Calculated properties

At the r²SCAN level, RbK2ReO4 (space group I-4) (at 15 GPa) (remark: without LO-TO splitting) shows an ω_max(Γ) of 923 cm⁻¹.
At the r²SCAN level, ordered MgSe0.2Te0.8 (space group No. 119) (remark: without LO-TO splitting) shows an ω_max(Γ) of 294 cm⁻¹.
At the r²SCAN level, Ba5Ta2O9Cl2 (space group No. 194) (remark: has imaginary modes; without LO-TO splitting) shows an ω_max(Γ) of 833 cm⁻¹.
At the r²SCAN level, BaAg2TiF8 (space group No. 10) (at p = 4 GPa) (remark: without LO-TO splitting) shows an ω_max(Γ) of 603 cm⁻¹.
According to PET-OMat-S (machine-learned potential), ordered Mg0.25Cd0.5Zn0.25O (space group No. 38) (remark: without LO-TO splitting) has an ω_max(Γ) of 493 cm⁻¹.
At the rVV10 level, Ti2Sn3S4Se6 (space group No. 8) (remark: without LO-TO splitting) shows an ω_max(Γ) of 317 cm⁻¹.
At the optB88-vdW level, CuPbBi (space group F-43m) (remark: without LO-TO splitting) shows an ω_max(Γ) of 96 cm⁻¹.
At the GGA-PBEsol level, GeSi5C5Sn (space group P3m1) (at 5 GPa) (remark: without LO-TO splitting) shows an ω_max(Γ) of 896 cm⁻¹.
According to r2SCAN+U, Mn(SeO3)2 (space group P21/c) (remark: without LO-TO splitting) has an ω_max(Γ) of 828 cm⁻¹.
According to vdW-DF, NbPt2 (space group No. 227) (remark: without LO-TO splitting) has an ω_max(Γ) of 272 cm⁻¹.
At the GGA-PBEsol level, Y3Si2N3O4 (space group I-4m2) (remark: without LO-TO splitting) shows an ω_max(Γ) of 978 cm⁻¹.
At the r²SCAN level, Cs11BaYZr5As12 (space group P1) (remark: without LO-TO splitting) shows an ω_max(Γ) of 282 cm⁻¹.